Calculated properties

compound & space group & functional & total magnetic moment per formula unit [μB] \\
\hline
BaMo2O6 & Fm-3m & r2SCAN+rVV10 & 0.00 \\
La6CoTe2 & P-62m & r2SCAN+rVV10 & 0.00 \\
InGd$_{3}$N & Pm$\bar{3}$m & r2SCAN+rVV10 & 21.9 \\
Mg(IO3)2 & P21 & r2SCAN & 0.00 \\
YOBr & C2/m & r2SCAN+D4 & 0.00 \\
Mg$_{2}$P$_{2}$Se$_{6}$ & P2$_{1}$/c & r2SCAN+rVV10 & 0.00 \\
CsBr2Cl & P4/mmm & r2SCAN+rVV10 & 0.00 \\
Na$_{2}$OHI & C2/c & PBE & 0.00 \\